Simulation summary

Al3 Ca1 Li1 N4 (I41/a)
functional: HSE06
total magnetic moment: 0.00 μB per formula unit

Cu1 Ni9 O10 (P-1)
functional: r2SCAN+U+rVV10
total magnetic moment: 1.0 μB per formula unit

Ru2OF5 (P3121)
functional: r2SCAN
total magnetic moment: 0.33 μB per formula unit

B5 C1 Rb1 (P4/m)
functional: r2SCAN+rVV10
total magnetic moment: 0.00 μB per formula unit

B1 Ge2 Os3 Sc3 (P-62m)
functional: r2SCAN
total magnetic moment: 0.00 μB per formula unit

takedaite (Ca3(BO3)2)
functional: PBE0
total magnetic moment: 0.00 μB per formula unit

Cs1 Na1 Se1 (P63/mmc)
functional: r2SCAN
total magnetic moment: 0.00 μB per formula unit

Co4 Ga3 Sn1 (Im-3m)
functional: r2SCAN+rVV10
remark: the magnetic order is undecided
total magnetic moment: 2.53 μB per formula unit

As4 Ba1 Li4 Yb2 (Immm)
functional: r2SCAN
total magnetic moment: 0.36 μB per formula unit

Co3 Mn3 Ni2 (Immm)
functional: HSE12s
remark: another spin order may be lower
total magnetic moment: 17.93 μB per formula unit

Mn2Fe5Al (R-3m)
functional: r2SCAN
total magnetic moment: 19.51 μB per formula unit

Cl2 Fe1 N3 S1 Se1 (P-1)
functional: vdW-DF
remark: another spin order may be lower
total magnetic moment: 3.00 μB per formula unit

Ca1 P1 Pd3 (Aea2)
functional: r2SCAN
total magnetic moment: 0.00 μB per formula unit

Ge1 Se1 Sn4 Te4 (R3m)
functional: r2SCAN+rVV10
total magnetic moment: 0.00 μB per formula unit

Cs2Li4Fe2O5 (P21/c)
functional: PBE+U
total magnetic moment: 0.00 μB per formula unit

Cu1 Mn1 Ni6 (P4/mmm)
functional: HSE06
remark: another spin order may be lower
total magnetic moment: 8.44 μB per formula unit

Al1 Fe6 Ga1 Si4 (P6/mmm)
functional: PBEsol
remark: another spin order may be lower
total magnetic moment: 8.06 μB per formula unit

Hf15PtC8N8 (P1)
functional: PBEsol
total magnetic moment: 0.00 μB per formula unit

Fe2 I1 K1 O6 (R3)
functional: r2SCAN+rVV10
total magnetic moment: 0.00 μB per formula unit

B2 O5 Th1 (P3121)
functional: r2SCAN
total magnetic moment: 0.00 μB per formula unit

Cd1 Ga2 P4 Sn1 (I-42m)
functional: HSE06+D3
total magnetic moment: 0.00 μB per formula unit

B2 Mg3 (R-3m)
functional: r2SCAN+rVV10
total magnetic moment: 0.00 μB per formula unit

As33 Ga38 (P31m)
functional: r2SCAN+rVV10
remark: the magnetic order is undecided
total magnetic moment: 2.67 μB per formula unit

As4 Cr1 V2 (C2/m)
functional: r2SCAN
total magnetic moment: 4.03 μB per formula unit